Computed values

Compound; Space group; Theory; Result
Mn3TeO6; R-3; r²SCAN+U; Mn spin moment magnitude (with SOC) 4.19 μ_B
Tl2PtNp3O12; R-3m; r²SCAN; "Np spin moment magnitude (with SOC) 0.92 μ_B; total spin moment M_spin with spin–orbit coupling (SOC) 0.95 μB per formula unit"
Hf2NbAl; P4/mmm; r²SCAN; Nb spin moment magnitude (with SOC) 0.44 μ_B
CuTa2F12; P-1; r²SCAN+U+rVV10; "Cu spin moment magnitude (with SOC) 0.83 μ_B; total spin moment M_spin with spin–orbit coupling (SOC) 1.00 μB per formula unit"
TlMnSeF2; P4/mmm; r²SCAN; Mn spin moment magnitude (with SOC) 4.00 μ_B
Ba2PtPuO6; C2/m; r²SCAN+U; "Pt spin moment magnitude (with SOC) 0.30 μ_B; Pu spin moment magnitude (with SOC) 2.44 μ_B; O spin moment magnitude (with SOC) 0.11 μ_B; total spin moment M_spin with spin–orbit coupling (SOC) 1.98 μB per formula unit"
Rb2Ce2PaSe6; C2/m; r²SCAN+rVV10; "Ce spin moment magnitude (with SOC) 1.00 μ_B; Pa spin moment magnitude (with SOC) 0.86 μ_B; total spin moment M_spin with spin–orbit coupling (SOC) 2.91 μB per formula unit"
LaHfCo6B4; Pmmm; r²SCAN; Co spin moment magnitude (with SOC) 0.63 μ_B
CuTcI6; C2/m; r²SCAN+rVV10; "Cu spin moment magnitude (with SOC) 0.31 μ_B; Tc spin moment magnitude (with SOC) 2.15 μ_B"
K3Ba2NpSe6; C2/m; r²SCAN+rVV10; Np spin moment magnitude (with SOC) 2.42 μ_B
Cs3YbBr6; P42/m; r²SCAN+rVV10; Yb spin moment magnitude (with SOC) 0.74 μ_B
TiFeIrZn; I-4m2; r²SCAN; Fe spin moment magnitude (with SOC) 2.74 μ_B